DFT results

r²SCAN shifted to the HSE06 gap gives Ca1 H1 N1 (#62) a refractive index in the long-wavelength limit of 1.96, an electronic dielectric constant of 3.85, an optical constant n at 589 nm of 2.03, an optical birefringence (λ → ∞) of 0.044, a birefringence Δn at 589 nm of 0.036 and a lowest photon energy with direct absorption coefficient α_dir ≥ 1 μm⁻¹ of 2.88 eV.
r²SCAN+rVV10 shifted to the HSE06 gap predicts that Au1 Cl2 S2 (#2) has a refractive index in the long-wavelength limit of 2.70, an electronic dielectric constant of 7.30, an optical birefringence (λ → ∞) of 1.511, a birefringence Δn at 589 nm of 0.736, a lowest photon energy with direct absorption coefficient α_dir ≥ 1 μm⁻¹ of 1.55 eV and a calculated onset–gap separation (E_onset − E_gap) of 0.07 eV.
r²SCAN+rVV10 shifted to the HSE06 gap gives C13HF9N2 (#2) a refractive index in the long-wavelength limit of 1.78, an electronic dielectric constant of 3.18, an optical constant n at 589 nm of 1.85, an optical birefringence (λ → ∞) of 0.452, a birefringence Δn at 589 nm of 0.527 and an Abbe number Vd of 15.
r²SCAN shifted to the HSE06 gap gives LiAc2SbO6 (C2/m) a refractive index in the long-wavelength limit of 1.98, an electronic dielectric constant of 3.91, an optical constant n at 589 nm of 2.01, an optical birefringence (λ → ∞) of 0.023, a birefringence Δn at 589 nm of 0.024 and an Abbe number Vd of 50.